Simulation summary

r²SCAN run on Mn5Hg3S8 [P3m1] (remark: not the ground state) finished: frequency of the lowest Γ-point optical mode (negative values denote imaginary frequencies) = 16.26 1/cm
r2SCAN+rVV10 run on K2BaNpSe4 [P2/m] finished: heat of formation = -1.8 eV per atom
r²SCAN run on glassy aluminum silicon titanium oxide (Si/(Al+Si+Ti) = 0.26, Ti/(Al+Si+Ti) = 0.06) (remark: a learned potential made the glass) finished: formation energy = -3.057 eV per atom
r2SCAN+U run on SrTi4O8 [C2/m, #12] finished: heat of formation = -3.2 eV per atom